Calculated properties

Compound  Space group  Functional  Result
FeNiB2  Pmc21  PBE  conventional cell volume (Z = 2) 63.19 Å³
BaCu2As2  P4/nmm  r2SCAN  unit-cell volume (Z = 2) 199.1 Å³
Hf3Zn2In  P4/mmm  PET-OMat-S (machine-learned potential)  cell volume V (Z = 1) 115.6 Å³
PbMg5S4Se2  P3m1  BEEF-vdW  unit cell volume 313.6 Å³; number of formula units Z 1
Zn2SnSiO6  R3  CHGNet 0.3.0 (machine-learned potential)  unit cell volume (hexagonal axes) 307.1 Å³; number of formula units Z 3
Sb3Al2P3As2  R3m  PET-OMAD-S (machine-learned potential)  cell volume (hexagonal axes) 825.2 Å³; number of formula units Z 3
Ir8Zn4GaSi3  I4/mmm  r2SCAN  volume of the conventional unit cell (Z = 2) 422.4 Å³; volume per atom 13.20 Å³
Ti3WZn2  P4/mmm  PBEsol  cell volume V 91.60 Å³; number of atoms in the cell 6